First-principles data

r2SCAN+rVV10 predicts that monoclinic BaAs3 (space group No. 12) has a net magnetic moment μ of 0.00 μ_B/atom.